Formula	Space group	System	Method	Volume [Å^3/atom]
tetragonal MgHgS2	P-4m2, No. 115	+1% biaxial strain in the (001) plane	DFT (PBEsol)	24